r²SCAN predicts that CrZrTi2S6 (R3) has a C11 of 143 GPa, a C12 of 50.2 GPa, a C13 of 65.8 GPa, a C33 of 159 GPa, a C44 of 58.8 GPa and a C14 of -8.9 GPa.

r²SCAN predicts that Mn6Co5Ge (Cmmm) has a C11 of 268 GPa, a C12 of 3.6 GPa, a C13 of 52.8 GPa, a C22 of 281 GPa, a C23 of 64.2 GPa and a C33 of 160 GPa.

r²SCAN predicts that Y2Cu2Se (R-3m) has a C11 of 126 GPa, a C12 of 72.7 GPa, a C13 of 55.3 GPa, a C33 of 109 GPa, a C44 of 20.8 GPa and a C14 of 1.3 GPa.

r²SCAN predicts that Sc3IrB7 (Cmcm) has a C44 of 195 GPa, a C55 of 196 GPa and a C66 of 183 GPa.

r²SCAN predicts that CaCu2Al9 (I4_1/amd) has a C11 of 127 GPa, a C12 of 70.7 GPa, a C13 of 65.4 GPa, a C33 of 109 GPa, a C44 of 29.3 GPa and a C66 of 42.9 GPa.

r²SCAN predicts that Hf6O (R-3) has a C15 of -4.0 GPa.

r2SCAN+rVV10 predicts that NaBaSbS3 (P21/c) has a C11 of 66.2 GPa, a C12 of 22.2 GPa, a C13 of 18.7 GPa, a C22 of 56.3 GPa, a C23 of 26.2 GPa and a C33 of 53.0 GPa.

r2SCAN+U and HSE06 predicts that Mg2MoO4 (P4_122) has a C11 of 278 GPa, a C12 of 69.5 GPa, a C13 of 113 GPa, a C33 of 215 GPa, a C44 of 69.0 GPa and a C66 of 44.9 GPa.

r2SCAN+U predicts that CaNi2RuO6 (R3) has a C15 of 11.2 GPa.

r2SCAN+rVV10 gives SrSc2Te4 (Pnma) a C44 of 32.9 GPa, a C55 of 21.4 GPa and a C66 of 24.4 GPa.

r²SCAN predicts that AgPO4 (C2/c) has a C11 of 90.3 GPa, a C12 of 19.5 GPa, a C13 of 27.6 GPa, a C22 of 32.5 GPa, a C23 of 21.5 GPa and a C33 of 68.7 GPa.

r²SCAN gives CaPd2Ga2 (P4/nmm) a C11 of 101 GPa, a C12 of 83.1 GPa, a C13 of 93.5 GPa, a C33 of 129 GPa, a C44 of 34.2 GPa and a C66 of 28.1 GPa.

r²SCAN predicts that CuRh(SO4)2 (C2/m) has a C44 of 14.9 GPa, a C55 of 44.3 GPa, a C66 of 31.3 GPa, a C15 of 17.7 GPa, a C25 of 25.5 GPa and a C35 of 29.7 GPa.

r²SCAN gives CaCuP2 (Cmcm) a C44 of 35.0 GPa, a C55 of 12.0 GPa and a C66 of 53.3 GPa.

r²SCAN predicts that CaTiN2 (Pmmn) has a C11 of 143 GPa, a C12 of 152 GPa, a C13 of 74.3 GPa, a C22 of 256 GPa, a C23 of 101 GPa and a C33 of 229 GPa.

r²SCAN predicts that La3SbO7 (Cmcm) has a C11 of 207 GPa, a C12 of 97.9 GPa, a C13 of 91.6 GPa, a C22 of 240 GPa, a C23 of 117 GPa and a C33 of 263 GPa.